Computed values

Compound & Space group & Case & Theory & Calculated band gap [eV] \\
\hline
CaWO4 & I41/a & +1.5% uniaxial strain along [001] & r2SCAN & 4.50 \\